DFT results

r2SCAN meta-GGA run on Ca2PtAu [P4/mmm, No. 123] finished: cell volume = 88.84 Å³, number of formula units Z = 1
r2SCAN meta-GGA run on Ga2(HPO3)3 [P63/m] finished: cell volume (34 atoms) = 396.1 Å³
rev-vdW-DF2 run on HfMoZrSnSe8 [P-1] finished: cell volume (12 atoms) = 292.4 Å³, volume per atom = 24.37 Å³
PET-OMAD-S (machine-learned potential) run on cubic perovskite lead metastannate finished: cell volume = 67.61 Å³, number of formula units Z = 1
PBE0-1/3 run on Cd3Mg2Se4Te [Imm2, No. 44] finished: cell volume = 575.8 Å³, number of formula units Z = 2
DFT (PBE) run on Ca2PbTiO6 [I4/m, No. 87] finished: cell volume = 262.0 Å³, number of atoms in the cell = 20
r2SCAN meta-GGA run on AgMnO4 [I41/a] finished: cell volume = 293.8 Å³, number of formula units Z = 4
HSE06 hybrid DFT run on Sr6Ga2O [Fm-3m, No. 225] finished: cell volume = 1175 Å³, number of atoms in the cell = 36
MACE-MPA-0 (machine-learned potential) run on Ba2LaAu3O6 [P4/mmm] finished: cell volume (Z = 1) = 218.5 Å³
r2SCAN meta-GGA run on SrIn3 [Pm-3m, No. 221] finished: cell volume (Z = 1) = 112.8 Å³
HSE06 hybrid DFT run on LiBiTi2O6 [Pmm2, No. 25] finished: cell volume (Z = 1) = 132.1 Å³, volume per atom = 13.21 Å³
DFT (PBE) run on FeSnF4 [Cmmm, No. 65] finished: cell volume (Z = 2) = 190.9 Å³, volume per atom = 15.91 Å³
r2SCAN meta-GGA run on Hf3WCN3 [P4mm, No. 99] finished: cell volume = 91.22 Å³, number of formula units Z = 1, volume per atom = 11.40 Å³
r2SCAN meta-GGA run on CrMo3C2 [Fmm2, No. 42] finished: cell volume = 266.9 Å³, number of atoms in the cell = 24, volume per atom = 11.12 Å³
r2SCAN meta-GGA run on Ca8As2S5 [P21/c] finished: cell volume (60 atoms) = 1498 Å³, volume per atom = 24.97 Å³
MACE-MPA-0+D3(BJ) (machine-learned potential) run on rock-salt silver chloride finished: cell volume (8 atoms) = 168.7 Å³